Calculated properties

- (H3O)Nd(SO4)2 (P21/c): r²SCAN+rVV10 CV,m at 50 K 39 J/(mol K), CV,m at 100 K 98 J/(mol K), CV,m at 200 K 170 J/(mol K), CV,m at 298 K 216 J/(mol K), CV,m at 600 K 291 J/(mol K), CV,m at 1000 K 328 J/(mol K)
- Zr4PN3 (Pm-3m): PET-OMAD-S (machine-learned potential) direction-averaged CLTE at 300 K 8.577 10⁻⁶/K, macroscopic Grüneisen parameter at 300 K 2.036, isobaric heat capacity Cp at T = 300 K 169.84 J/(mol K), entropy at 298.15 K 190.72 J/(mol K)
- Ti4CoAg (P4/mmm): PBEsol+DMFT Sommerfeld parameter γ 15.306 mJ/(mol K²)
- La2Co2Si (R-3m): PBEsol+DMFT Sommerfeld parameter γ 12.275 mJ/(mol K²)
- YIr2Ga2 (P4/nmm): a learned potential, harmonic, at constant volume, without any electrons' part, on a structure that the potential relaxed and DFT didn't lattice specific heat Cv at 298 K (harmonic phonons, ML potential) 118.5 J/(mol K)
- YCoSi (P4/nmm): PBEsol+DMFT Sommerfeld parameter γ 4.080 mJ/(mol K²)
- Sc4Ru2CuAl (R-3m): r²SCAN energy above the hull (EAH) 44 meV atom⁻¹, cohesion energy 5.04 eV/atom, density of states at the Fermi level 0.51 per eV per atom, unenhanced Sommerfeld coefficient γ 9.52 mJ/(mol K²), volumetric mass density 5.73 g/cc
- body-centered cubic Mg: r²SCAN CV,m at 50 K 6.1 J/(mol K), CV,m at 100 K 15.0 J/(mol K), CV,m at 200 K 21.6 J/(mol K), CV,m at 298 K 23.3 J/(mol K), CV,m at 600 K 24.5 J/(mol K), CV,m at 1000 K 24.8 J/(mol K); vs experiment: Mg (hcp, P63/mmc): heat capacity = 24.62 J/(mol K) (293 K)
- Bi4Te3Se3 (Cm): r²SCAN+rVV10 CV,m at 50 K 146 J/(mol K), CV,m at 100 K 213 J/(mol K), CV,m at 200 K 239 J/(mol K), CV,m at 298 K 245 J/(mol K), CV,m at 600 K 248 J/(mol K), CV,m at 1000 K 249 J/(mol K)
- Sc3CrRu4 (P4/mmm): r²SCAN energy above the hull (EAH) 46 meV atom⁻¹, cohesion energy 5.48 eV/atom, density of states at the Fermi level 0.65 per eV per atom, unenhanced Sommerfeld coefficient γ 12.32 mJ/(mol K²), volumetric mass density 7.94 g/cc
- a-Si0.54B0.46O1.517N0.169: r²SCAN+rVV10 (remark: a learned potential made the glass) vibrational entropy at 300 K 1.62 k_B per atom, zero-point energy 116 meV atom⁻¹
- Mg3PdPt2 (P4/mmm): r²SCAN energy above the hull (EAH) 6 meV atom⁻¹, cohesion energy 4.28 eV/atom, density of states at the Fermi level 0.20 per eV per atom, unenhanced Sommerfeld coefficient γ 2.88 mJ/(mol K²), volumetric mass density 10.16 g/cc, formation energy with SOC -0.823 eV/atom
- IrPt2 (P-3m1): GGA-PBEsol lowest ω_opt(Γ) (< 0 if imaginary) 83.15 cm^-1, direction-averaged CLTE at 300 K 7.566 10⁻⁶/K, linear thermal expansion coefficient perpendicular to the c axis at 300 K 7.457 10⁻⁶/K, linear thermal expansion coefficient parallel to the c axis at 300 K 7.785 10⁻⁶/K, macroscopic Grüneisen parameter at 300 K 2.564, isobaric heat capacity Cp at T = 300 K 76.62 J/(mol K)
- YZn2Al (Cmcm): r²SCAN energy above the hull (EAH) 59 meV atom⁻¹, cohesion energy 3.07 eV/atom, density of states at the Fermi level 0.48 per eV per atom, unenhanced Sommerfeld coefficient γ 4.52 mJ/(mol K²), volumetric mass density 5.31 g/cc
- anti-ThCr2Si2-type Gd2BiO2: r²SCAN phonon contribution to the entropy (T = 50 K) 27.0 J/(mol K), phonon contribution to the entropy (T = 100 K) 64.0 J/(mol K), phonon contribution to the entropy (T = 200 K) 120.0 J/(mol K), phonon contribution to the entropy (T = 298 K) 161.0 J/(mol K), phonon contribution to the entropy (T = 600 K) 241.5 J/(mol K), phonon contribution to the entropy (T = 1000 K) 303.5 J/(mol K)
- Cs2Po2Se3 (C2/m): r²SCAN+rVV10 energy above the hull (EAH) 29 meV atom⁻¹, cohesion energy 2.80 eV/atom, density of states at the Fermi level 0.09 per eV per atom, unenhanced Sommerfeld coefficient γ 1.40 mJ/(mol K²), volumetric mass density 5.72 g/cc, formation energy with SOC -0.728 eV/atom